HfWGa4 [F-43m] was studied in DFT-r2SCAN, where its unit cell volume equals 374.0 Å³, its number of atoms in the cell equals 24 and its volume per atom equals 15.58 Å³.

Within r²SCAN+rVV10, K2CaY2Se5 [P2/m] is found to have a unit cell volume (20 atoms) of 561.6 Å³ and a volume per atom of 28.08 Å³.